DFT results

## monoclinic RbGeH<sub>2</sub> (C2, No. 5)
r2SCAN+rVV10 results
Ge quadrupolar coupling magnitude: 54.6 MHz
maximum germanium nuclear quadrupole resonance (NQR) frequency: 8.88 MHz

## orthorhombic Ru<sub>2</sub>CaCP (Cmcm, No. 63)
DFT (r2SCAN) results
Ru quadrupolar coupling magnitude: 83.1 MHz
maximum ruthenium nuclear quadrupole resonance (NQR) frequency: 22.4 MHz
V<sub>zz</sub> at the C nucleus: -3.07 ×10²¹ V/m²
η of the EFG at C: 0.42
V<sub>zz</sub> at the P nucleus: -0.96 ×10²¹ V/m²
η of the EFG at P: 0.48

## tetragonal Al<sub>4</sub>Cu<sub>2</sub>Ni (I4/mmm, No. 139)
DFT (r2SCAN) results
Cu quadrupolar coupling magnitude: 11.6 MHz
maximum copper nuclear quadrupole resonance (NQR) frequency: 6.28 MHz
V<sub>zz</sub> at the Al nucleus: 2.35 ×10²¹ V/m²
η of the EFG at Al: 0.34
Al quadrupolar coupling magnitude: 8.33 MHz
maximum aluminum nuclear quadrupole resonance (NQR) frequency: 2.44 MHz

## CaMgTi2O6 (R3)
DFT (r2SCAN) results
Mg quadrupolar coupling magnitude: 0.071 MHz
maximum magnesium nuclear quadrupole resonance (NQR) frequency: 0.021 MHz